Q: What does r2SCAN with HSE06 band edges give for Ni on In's site in CaIn2S4 (Cccm) (in the growth that favours it most)?
A: The defect formation energy at the valence band maximum (q = -3) is 8.71 eV.

Task: estimate the r2SCAN+rVV10 with HSE06 band edges result for Sb_Ce in monoclinic CeNa2Sb2S6 (C2/m) (growth conditions giving the lowest defect formation energy) (remark: further charges may be stable).
Answer: defect formation energy at the valence band maximum (q = +1) -0.11 eV

Task: estimate the r2SCAN+rVV10 with HSE06 band edges result for H_i in tetragonal InCd2AgSe4 (I-42m) (growth conditions giving the lowest defect formation energy).
Answer: defect formation energy at the valence band maximum (q = +1) 0.62 eV, defect formation energy at the valence band maximum (q = 0) 1.80 eV and defect formation energy at the valence band maximum (q = -1) 3.29 eV

Task: estimate the r2SCAN with HSE06 band edges result for O on Se's site in Mg2OSe (Pmmn) (in the growth that favours it most).
Answer: defect formation energy at the valence band maximum (q = +1) 1.78 eV, defect formation energy at the valence band maximum (q = 0) 1.98 eV, defect formation energy at the valence band maximum (q = -1) 5.58 eV and defect formation energy at the valence band maximum (q = -2) 9.18 eV

Task: estimate the r2SCAN+rVV10 with HSE06 band edges result for Mg_Bi in α-Bi2O5Se (Wyckoff 4c, x = 0.38, y = 0.25, z = 0.47, in the chemical potential limit that most favors the defect) (remark: further charges may be stable).
Answer: defect formation energy at the valence band maximum (q = 0) 1.93 eV and defect formation energy at the valence band maximum (q = -1) 2.64 eV

Q: What does r2SCAN+rVV10 with HSE06 band edges give for In on Cd's site in Cd2ZnSe2S (Cmc21) (in the growth that favours it most)?
A: The defect formation energy at the valence band maximum (q = +1) is -1.26 eV, the defect formation energy at the valence band maximum (q = 0) is 0.74 eV and the defect formation energy at the valence band maximum (q = -1) is 3.34 eV.

Q: What does r2SCAN with HSE06 band edges give for Ga_i in cubic GaIn3O6 (Ia-3) (growth conditions giving the lowest defect formation energy) (remark: further charges may be stable)?
A: The defect formation energy at the valence band maximum (q = +3) is -4.34 eV and the defect formation energy at the valence band maximum (q = 0) is 3.57 eV.

Q: What does r2SCAN with HSE06 band edges give for interstitial Ta in 4H-SiC (P63mc) (in the growth that favours it most)?
A: The defect formation energy at the valence band maximum (q = +5) is 5.91 eV, the defect formation energy at the valence band maximum (q = +4) is 5.95 eV, the defect formation energy at the valence band maximum (q = +3) is 6.32 eV, the defect formation energy at the valence band maximum (q = +2) is 7.47 eV, the defect formation energy at the valence band maximum (q = +1) is 9.22 eV and the defect formation energy at the valence band maximum (q = 0) is 11.71 eV.

Task: estimate the r2SCAN with HSE06 band edges result for As_Si in monoclinic AgGeSiP3 (Cm) (growth conditions giving the lowest defect formation energy).
Answer: defect formation energy at the valence band maximum (q = 0) 1.50 eV, defect formation energy at the valence band maximum (q = -1) 1.55 eV, defect formation energy at the valence band maximum (q = -2) 2.30 eV and defect formation energy at the valence band maximum (q = -3) 3.01 eV

Task: estimate the r2SCAN with HSE06 band edges result for Co_Sc in trigonal Sc2YN3 (P-3m1) (growth conditions giving the lowest defect formation energy).
Answer: defect formation energy at the valence band maximum (q = +1) 2.66 eV, defect formation energy at the valence band maximum (q = 0) 2.79 eV, defect formation energy at the valence band maximum (q = -1) 3.44 eV and defect formation energy at the valence band maximum (q = -2) 4.94 eV

Task: estimate the r2SCAN with HSE06 band edges result for Ge_Se in olivine-type Mg2GeSe4 (8d (0.17, 0.52, 0.25), at the defect's most favourable chemical potentials).
Answer: defect formation energy at the valence band maximum (q = -2) 6.83 eV

Task: estimate the r2SCAN with HSE06 band edges result for Sc_Ta in wolframite-type scandium tantalate (growth conditions giving the lowest defect formation energy) (remark: further charges may be stable).
Answer: defect formation energy at the valence band maximum (q = +3) 1.29 eV, defect formation energy at the valence band maximum (q = +2) 1.84 eV, defect formation energy at the valence band maximum (q = 0) 3.86 eV, defect formation energy at the valence band maximum (q = -1) 4.62 eV and defect formation energy at the valence band maximum (q = -2) 6.14 eV

Task: estimate the r2SCAN with HSE06 band edges result for P_i in monoclinic Al7BN8 (Cm) (growth conditions giving the lowest defect formation energy).
Answer: defect formation energy at the valence band maximum (q = -2) 12.56 eV and defect formation energy at the valence band maximum (q = -3) 16.55 eV

Task: estimate the r2SCAN+rVV10 with HSE06 band edges result for Al_Zn in tetragonal ZnCd2MgSe4 (I-4) (growth conditions giving the lowest defect formation energy).
Answer: defect formation energy at the valence band maximum (q = +1) -1.68 eV and defect formation energy at the valence band maximum (q = 0) 0.53 eV

Task: estimate the r2SCAN with HSE06 band edges result for Ge on P's site in marcasite-type FeP2 (Pnnm) (in the growth that favours it most).
Answer: defect formation energy at the valence band maximum (q = -1) 1.99 eV

Q: What does r2SCAN with HSE06 band edges give for Si_i in orthorhombic calcium thiosilicate (Pnma) (growth conditions giving the lowest defect formation energy)?
A: The defect formation energy at the valence band maximum (q = -2) is 9.66 eV.

Task: estimate the r2SCAN+rVV10 with HSE06 band edges result for Fe on In's site in CuPt-ordered In2AsP (R3m) (site 3a at 0 0 0.5, in the growth that favours it most).
Answer: defect formation energy at the valence band maximum (q = +1) 2.51 eV, defect formation energy at the valence band maximum (q = 0) 1.77 eV, defect formation energy at the valence band maximum (q = -1) 2.41 eV and defect formation energy at the valence band maximum (q = -2) 3.92 eV

Q: What does r2SCAN with HSE06 band edges give for H_i in tetragonal Ga3AgAs2Se2 (P-4m2) (growth conditions giving the lowest defect formation energy) (remark: further charges may be stable)?
A: The defect formation energy at the valence band maximum (q = +1) is 1.01 eV and the defect formation energy at the valence band maximum (q = -1) is 2.85 eV.

Task: estimate the r2SCAN with HSE06 band edges result for Va_Ta in scheelite-type yttrium tantalate (growth conditions giving the lowest defect formation energy).
Answer: defect formation energy at the valence band maximum (q = +2) 2.49 eV, defect formation energy at the valence band maximum (q = 0) 5.73 eV, defect formation energy at the valence band maximum (q = -1) 8.03 eV, defect formation energy at the valence band maximum (q = -2) 10.32 eV and defect formation energy at the valence band maximum (q = -4) 16.16 eV

Task: estimate the r2SCAN with HSE06 band edges result for interstitial O in NaRhZrO4 (Imma) (in the growth that favours it most).
Answer: defect formation energy at the valence band maximum (q = 0) 1.62 eV, defect formation energy at the valence band maximum (q = -1) 3.04 eV and defect formation energy at the valence band maximum (q = -2) 5.03 eV

Q: What does r2SCAN+rVV10 with HSE06 band edges give for N_Te in tetragonal SnMgCu2Te4 (I-42m) (growth conditions giving the lowest defect formation energy)?
A: The defect formation energy at the valence band maximum (q = 0) is 3.05 eV and the defect formation energy at the valence band maximum (q = -1) is 3.11 eV.

Q: What does r2SCAN with HSE06 band edges give for N_Se in tetragonal Ga2CuAgSe4 (I-4) (growth conditions giving the lowest defect formation energy)?
A: The defect formation energy at the valence band maximum (q = 0) is 2.92 eV and the defect formation energy at the valence band maximum (q = -1) is 2.97 eV.

Q: What does r2SCAN with HSE06 band edges give for Zr_Te in orthorhombic Zr2CaTeO8 (Cmmm) (growth conditions giving the lowest defect formation energy) (remark: further charges may be stable)?
A: The defect formation energy at the valence band maximum (q = -1) is 4.75 eV and the defect formation energy at the valence band maximum (q = -2) is 5.87 eV.

Q: What does r2SCAN with HSE06 band edges give for Mg_Ga in orthorhombic indium gallium zinc oxide (Cmcm) (growth conditions giving the lowest defect formation energy) (remark: further charges may be stable)?
A: The defect formation energy at the valence band maximum (q = 0) is 1.36 eV and the defect formation energy at the valence band maximum (q = -1) is 2.63 eV.

Task: estimate the r2SCAN with HSE06 band edges result for Ge_Si in quartz (silica) (P3_221) (growth conditions giving the lowest defect formation energy).
Answer: defect formation energy at the valence band maximum (q = -1) 7.43 eV and defect formation energy at the valence band maximum (q = -2) 14.15 eV

Task: estimate the r2SCAN+rVV10 with HSE06 band edges result for Al_Si in monoclinic SiSeS (P2_1/c) (growth conditions giving the lowest defect formation energy).
Answer: defect formation energy at the valence band maximum (q = +3) 1.02 eV, defect formation energy at the valence band maximum (q = +1) 0.82 eV, defect formation energy at the valence band maximum (q = 0) 0.95 eV and defect formation energy at the valence band maximum (q = -1) 2.03 eV

Q: What does r2SCAN+rVV10 with HSE06 band edges give for Bi_Cu in orthorhombic CuBiS2 (Pnma) (growth conditions giving the lowest defect formation energy) (remark: further charges may be stable)?
A: The defect formation energy at the valence band maximum (q = +2) is 0.29 eV, the defect formation energy at the valence band maximum (q = +1) is 1.22 eV and the defect formation energy at the valence band maximum (q = 0) is 2.22 eV.

Q: What does r2SCAN with HSE06 band edges give for O_P in tetragonal SnMg2GeP4 (I-4) (growth conditions giving the lowest defect formation energy)?
A: The defect formation energy at the valence band maximum (q = +1) is 1.99 eV, the defect formation energy at the valence band maximum (q = 0) is 2.74 eV and the defect formation energy at the valence band maximum (q = -1) is 3.91 eV.

Q: What does r2SCAN+rVV10 with HSE06 band edges give for Va_Cs in rhombohedral PrCsS2 (R-3m) (growth conditions giving the lowest defect formation energy) (remark: further charges may be stable)?
A: The defect formation energy at the valence band maximum (q = 0) is 1.67 eV and the defect formation energy at the valence band maximum (q = -1) is 2.08 eV.

Q: What does r2SCAN+rVV10 with HSE06 band edges give for Se_P in monoclinic Sr5P8 (C2/m) (4i, frac. coords. 0.29 0 0.74, growth conditions minimizing the defect's E_form)?
A: The defect formation energy at the valence band maximum (q = +1) is 0.21 eV and the defect formation energy at the valence band maximum (q = -1) is 2.57 eV.

Task: estimate the r2SCAN with HSE06 band edges result for Be_i in chalcopyrite BeSiAs2 (I-42d) (growth conditions giving the lowest defect formation energy).
Answer: defect formation energy at the valence band maximum (q = +2) 1.28 eV, defect formation energy at the valence band maximum (q = +1) 1.96 eV, defect formation energy at the valence band maximum (q = 0) 3.10 eV, defect formation energy at the valence band maximum (q = -1) 5.07 eV and defect formation energy at the valence band maximum (q = -2) 7.28 eV

Task: estimate the r2SCAN with HSE06 band edges result for Nd on Sr's site in Sr3Ga2P4 (C2/c) (site 4e at 0 0.1 0.25, in the growth that favours it most) (remark: further charges may be stable).
Answer: defect formation energy at the valence band maximum (q = +1) -0.18 eV, defect formation energy at the valence band maximum (q = 0) 1.31 eV and defect formation energy at the valence band maximum (q = -1) 3.31 eV